DFT results

Mo2PtRh (Cmmm) by LDA (VWN) => electronic DOS in a window of about ±0.2 eV centered on the Fermi energy 0.755 states/eV per atom, avg. Fermi velocity vF 4.581 10⁵ m/s
MgPb2S5Sn2 (R-3m, #166) by r²SCAN => formation energy per atom -0.71 eV/atom
Mn6O7F5 (P1) by HSE => maximum magnitude of the atomic-sphere moment μ(Mn) 3.34 μB, maximum magnitude of the atomic-sphere moment μ(F) 0.10 μB
Nb2MoTe2Se4 (R3m) by r2SCAN+rVV10 (remark: metallic, and in good metals electrons carry most of the heat) => Pugh's ratio B/G 1.66, longitudinal speed of sound 3.40 km/s, transverse sound velocity 1.97 km/s, mean acoustic wave velocity 2.18 km/s, Debye temperature (ΘD) 227 K, κL,min 0.50 W/(m K)
Ti6Pd7Al16 (Fm-3m) by r²SCAN (remark: without LO-TO splitting) => top zone-centre optical mode 397 cm⁻¹
magnesium substituting for gallium at the Pt(311)/GaN(10-10) interface, 2.02×10¹⁴ cm⁻² by r²SCAN (remark: an idealized interface; this method failed its lab check on Si and Ge) => ΔΦBn (doped − undoped) 0.31 eV
La2GeI2(0001)/Sr2ZnN2(001) heterointerface by r2SCAN+rVV10 with HSE06 band edges => valence-band offset (La2GeI2 minus Sr2ZnN2) -0.16 eV, conduction-band offset (La2GeI2 minus Sr2ZnN2) -1.15 eV
C12H34Gd2N2O26P4 (P-1, #2) by r2SCAN+rVV10 => hole effective mass along [011] 25 m_e
Ga3RhY2 (P6_3/mmc, #194) by r²SCAN => imaginary part of the interband dielectric function at 3 eV 16, imaginary part of the interband dielectric function at 5 eV 8.6
CuPd2Y2 (C2/m, #12) by r²SCAN => cell volume per atom 20.1 Å3/atom
I2O6Ra (C2/c, #15) by r²SCAN => Ra-site Vzz -18.3 ×10²¹ V/m², ηQ(Ra) 0.91, I-site Vzz -54.2 ×10²¹ V/m², ηQ(I) 0.06, magnitude of the I quadrupole coupling constant 902 MHz, highest I NQR frequency 271 MHz
Cd4CuLa2Ni (Amm2, #38) by r²SCAN => La 5d PDOS at EF (states/eV/La atom) 0.64, La 4f PDOS at EF (states/eV/La atom) 0.077, Ni 3d PDOS at EF (states/eV/Ni atom) 0.30, Cu 3d PDOS at EF (states/eV/Cu atom) 0.040, Cd 4d PDOS at EF (states/eV/Cd atom) 0.007
LaY2Ag (P4mm) by r²SCAN => La-site Vzz -2.46 ×10²¹ V/m², ηQ(La) 0.00, magnitude of the La quadrupole coupling constant 12.2 MHz, highest La NQR frequency 2.62 MHz, Ag-site Vzz -5.89 ×10²¹ V/m², ηQ(Ag) 0.00
O7STe2 (Pmn2_1, #31), native oxygen interstitial, Δμ at the growth limit of lowest defect ΔHf by r2SCAN+rVV10 with HSE06 band edges (remark: further charges may be stable) => ΔEf(q = +1) with the Fermi energy at the VBM 1.56 eV, ΔEf(q = 0) with the Fermi energy at the VBM 2.84 eV, ΔEf(q = -1) with the Fermi energy at the VBM 4.81 eV, ΔEf(q = -2) with the Fermi energy at the VBM 6.56 eV
AlNbO6Ti (Pc, #7), (110) facet by r²SCAN => surface energy 1.10 J m-2
F-43m GaAs(110) on P63/mmc MoS2(0001) by r2SCAN+rVV10 => work of separation (WoS) 0.262 J m-2, d_min (film–substrate) 3.41 Å, interface dipole barrier -0.125 eV
Pd2Te3V (P2_1/m, #11) by r2SCAN+rVV10 => cell volume per atom 23.7 Å3/atom
changchengite (BiIrS), under uniaxial strain of -2.4% in the [001] direction by HSE => theoretical band-gap energy 1.46 eV
BiRhSr (P2_1/c, #14) by r2SCAN+rVV10 => mean atoms-in-molecules (AIM) basin volume for Sr 20.8 Å³, mean atoms-in-molecules (AIM) basin volume for Rh 26.9 Å³, mean atoms-in-molecules (AIM) basin volume for Bi 33.8 Å³
PbS(100)/PbBrF(001) heterointerface by r2SCAN+rVV10 with HSE06 band edges => valence-band offset (PbS minus PbBrF) 3.40 eV, conduction-band offset (PbS minus PbBrF) 0.582 eV
Sr2AuF6 (Cmce) by r²SCAN => electron DOS effective mass 23 m_e, electron effective density of states (Nc) at 300 K 2.8e+21 cm^-3, spacing of the two lowest conduction bands in the spin channel of the CBM 1.66 eV, effective hole mass for density of states calculations 20 m_e, 300 K effective density of valence-band states NV 2.3e+21 cm^-3, valence-band separation Ev1 − Ev2 within the VBM spin channel 1.22 eV
lithium tellurate (Li2TeO4) (P4_122, #91) by r²SCAN => Pugh's ratio B/G 1.63, longitudinal speed of sound 5.50 km/s, transverse sound velocity 3.20 km/s, mean acoustic wave velocity 3.55 km/s, Debye temperature (ΘD) 477 K, κL,min 1.4 W/(m K)
Rb2PbCl6(100)/triclinic HfZrO4(001) [baddeleyite (001)] stack by r2SCAN+rVV10 => work of separation (WoS) 0.36 J m-2, d_min (film–substrate) 2.73 Å, interface dipole barrier -1.66 eV
NiS2Se4V2 (C2/m, #12) by r2SCAN+rVV10 => compression modulus 45 GPa